DFT results

Crystal, Space group, Method, Energy above the hull (EAH) [meV/atom], Atomization energy per atom [eV per atom], Density of states at the Fermi level [per eV per atom], Bare Sommerfeld coefficient [mJ/(mol K²)], Density [g/cc], Heat of formation with spin-orbit effects included [eV per atom]
V₃Co₂Pt₃, Pmmm, r²SCAN, 141, 5.43, 0.71, 13.36, 13.37, -0.367